Computed values

* ordered Zr₀.₅Ti₀.₅Co in Fm-3m, No. 225: r²SCAN crystal density 7.12 g cm⁻³, formation energy with respect to competing phases 40 meV per atom, cohesive energy 5.28 eV atom⁻¹, total density of states (TDOS) at EF 0.54 per eV per atom
* Be₃MnMo₂ in P6₃/mmc, No. 194: r²SCAN crystal density 6.72 g cm⁻³, formation energy with respect to competing phases 88 meV per atom, cohesive energy 4.48 eV atom⁻¹, total density of states (TDOS) at EF 0.49 per eV per atom
* Lu6WO12 in R-3: r²SCAN crystal density 9.76 g cm⁻³, formation energy with respect to competing phases -10 meV per atom, cohesive energy 7.18 eV atom⁻¹
* WKF₄ in Immm, No. 71: r²SCAN crystal density 5.10 g cm⁻³, cohesive energy 4.70 eV atom⁻¹
* Fe₂K₂O₅ in C2/m, No. 12: r²SCAN crystal density 3.62 g cm⁻³, cohesive energy 4.41 eV atom⁻¹
* W2NbCN2 in P3m1: GGA-PBEsol crystal density 13.37 g cm⁻³, average distance from each atom to its closest neighbor 2.170 angstrom, lattice parameter along the a axis 2.899 angstrom, cell length c 8.542 angstrom, average of the 6 shortest interatomic distances from the W site 2.170 angstrom
* SiO₂ in Pm, No. 6: GGA-PBE crystal density 2.55 g cm⁻³, formation energy with respect to competing phases 44 meV per atom, cohesive energy 6.34 eV atom⁻¹; vs lab value: SiO2 (amorphous): cohesive energy 1851.5 kJ/mol (298 K, enthalpy of atomisation from thermochemical data); SiO2 (amorphous, fused quartz): density 2200 kg/m³ (298 K)
* ZnNi₁₆Co₆Y₆ in Fm-3m, No. 225: r²SCAN crystal density 7.68 g cm⁻³, formation energy with respect to competing phases 38 meV per atom, cohesive energy 4.70 eV atom⁻¹, total density of states (TDOS) at EF 0.47 per eV per atom
* Cs2In3 in I4/mmm: r2SCAN+rVV10 crystal density 5.15 g cm⁻³, formation energy with respect to competing phases -30 meV per atom, cohesive energy 2.21 eV atom⁻¹
* MoPdF₆ in R-3, No. 148: r2SCAN+U crystal density 4.75 g cm⁻³, formation energy with respect to competing phases -1 meV per atom
* Ir₂PaSi₂ in I4/mmm, No. 139: r²SCAN crystal density 13.66 g cm⁻³, formation energy with respect to competing phases 56 meV per atom, cohesive energy 7.02 eV atom⁻¹, total density of states (TDOS) at EF 0.52 per eV per atom
* Ta₂H in P4₂, No. 77: r²SCAN crystal density 15.48 g cm⁻³, formation energy with respect to competing phases 62 meV per atom, cohesive energy 6.21 eV atom⁻¹, total density of states (TDOS) at EF 0.72 per eV per atom